Simulation summary

compound	symmetry	case	theory	result	experiment
MnPd2Pt5	I4/mmm	-	r2SCAN	computed band gap with spin-orbit coupling 0.00 eV	-
CuZrTe2	P2_1/m, #11	-	r2SCAN+rVV10	computed band gap with spin-orbit coupling 0.00 eV	-
BaW0.25Mo0.75O4	I4_1/a, #88	randomly mixed alloy	HSE06	computed band gap with spin-orbit coupling 5.63 eV; computed gap bowing 0.80 eV	-
Cu2CdGeTe0.4Se3.6	I-42m, #121	randomly mixed alloy	HSE06	computed band gap with spin-orbit coupling 0.77 eV; computed gap bowing 0.38 eV	-
Au2CuAl	I-4m2, #119	-	r2SCAN	computed band gap with spin-orbit coupling 0.00 eV	-
La2PtSi3	P6/mmm, #191	-	r2SCAN	computed band gap with spin-orbit coupling 0.00 eV	-
Sc2NiPt9	P4/mmm, #123	-	r2SCAN	computed band gap with spin-orbit coupling 0.00 eV	-
Lu5Ir4Ge10	P4/mbm	-	r2SCAN	computed band gap with spin-orbit coupling 0.00 eV	band gap = 0 eV (tP38 (Co4Sc5Si10 type), a metal, no gap)